First-principles data

r²SCAN gives the Fe$_{8}$Hf$_{2}$TaZr(01-12) surface (P3m1, #156) a surface formation energy of 2.73 J/m². r²SCAN gives the H-phase AlCTi$_{2}$(0001) surface a surface formation energy of 2.16 J/m². r²SCAN gives the NNb$_{2}$Zn(0 0 1) surface (Cmcm, #63) a surface formation energy of 1.90 J/m². r²SCAN gives the Mg$_{2}$Pt(1 0 1) surface (I4/mcm, #140) (terminated by Mg over Pt) a surface formation energy of 1.21 J/m². r²SCAN gives the Ag$_{2}$HgS$_{4}$Si(1 1 2) surface (I-42m, #121) a surface formation energy of 0.41 J/m². r²SCAN gives the AgBi$_{5}$O$_{18}$Ta$_{4}$(0 1 0) surface (Cm, #8) a surface formation energy of 0.82 J/m². r2SCAN+SOC gives the MoZr$_{5}$(1 0 1) surface (P4/mmm, #123) (6.4 Å film) (remark: doubtful: it includes the strain energy of another functional's geometry) a surface formation energy of 1.84 J/m². r²SCAN predicts that the A15 W(3 1 0) surface has a surface formation energy of 3.73 J/m². Experiment gives W (bcc, Im-3m) a mean surface energy of 2.8 J/m². r²SCAN predicts that the (10-2) surface of Y2GeSi (P21/m) has a surface formation energy of 1.28 J/m². r²SCAN gives the IrOsP$_{7}$Si(0 1 1) surface (Pc, #7) (remark: may be polar) a surface formation energy of 1.50 J/m². r²SCAN gives the O$_{4}$TiZn$_{2}$(1 1 0) surface (Imma, #74) (remark: may be polar) a surface formation energy of 1.42 J/m². r²SCAN gives the Fe$_{2}$Ga(1 1 0) surface (I4/mmm, #139) a surface formation energy of 1.64 J/m².